Simulation summary

HSE predicts that C4H8Cl2CoO2 [C2/c] has an electronic permittivity of 2.66, a refractive index of 1.63, a birefringence of 0.061, a reflectance below the gap of 0.057 and an electronic polarisability of 14.8 Å³ per formula unit.